DFT (r2SCAN) predicts that orthorhombic ScAuO₃ [Cmmm] has a volume of the conventional unit cell of 257.1 Å³, a number of atoms in the cell of 20 and a volume per atom of 12.86 Å³.
r2SCAN+U gives cubic ZnCr₂O₄ [Fd-3m] a volume of the conventional unit cell of 577.9 Å³ and a number of formula units Z of 8.
DFT (r2SCAN) predicts that monoclinic PuFe₂Si₂ [C2/m] has a volume of the conventional unit cell (10 atoms) of 157.7 Å³.
DFT (r2SCAN) predicts that B2 YIr [Pm-3m] has a volume of the conventional unit cell (2 atoms) of 39.90 Å³.
DFT (PBEsol) predicts that AlScO3 [C2/m] has a volume of the conventional unit cell (Z = 4) of 224.3 Å³.
PBE+D3(BJ) predicts that monoclinic ZrPtS₄ [P2/m] has a volume of the conventional unit cell (6 atoms) of 118.1 Å³ and a volume per atom of 19.68 Å³.
DFT (r2SCAN) predicts that Tutton salt Tl₂Cu(SeO₄)₂·6H₂O has a volume of the conventional unit cell of 711.8 Å³ and a number of formula units Z of 2.
r2SCAN+rVV10 gives monoclinic Cs₂AgAuCl₆ [C2/c] a volume of the conventional unit cell (40 atoms) of 1168 Å³.
DFT (r2SCAN) predicts that La2(O2)3 [Pm-3] has a volume of the conventional unit cell (8 atoms) of 101.8 Å³ and a volume per atom of 12.72 Å³.
BEEF-vdW gives HoFe3Cu2 [P6/mmm] a volume of the conventional unit cell of 90.70 Å³ and a number of atoms in the cell of 6.
DFT (r2SCAN) gives monoclinic WAs₂ [C2/m] a volume of the conventional unit cell of 204.1 Å³ and a number of atoms in the cell of 12.
DFT-LDA predicts that Ru3Co [Pmm2] has a volume of the conventional unit cell of 49.57 Å³, a number of atoms in the cell of 4 and a volume per atom of 12.39 Å³.
DFT (PBEsol) gives monoclinic YSeF [C2/m] a volume of the conventional unit cell (Z = 4) of 247.5 Å³.
hybrid DFT (HSE06) predicts that orthorhombic In₂S₂Se [Immm] has a volume of the conventional unit cell of 246.5 Å³ and a number of atoms in the cell of 10.
GFN1-xTB (tight binding) gives orthorhombic GaAlP₂ [Pmm2] a volume of the conventional unit cell (12 atoms) of 263.2 Å³.
rev-vdW-DF2 predicts that EuIr2Si2 [I4/mmm] has a volume of the conventional unit cell of 170.3 Å³ and a number of formula units Z of 2.